Computed values

With r²SCAN, we obtain for AlCuNiLa (space group R3m) (remark: metallic, and in good metals electrons carry most of the heat) a ratio of bulk modulus to shear modulus of 2.47, a vl of 4.53 km/s, a vt of 2.32 km/s, an average sound velocity of 2.60 km/s, a characteristic Debye temperature Θ of 289 K and a lower limit of lattice thermal conductivity of 0.71 W/mK.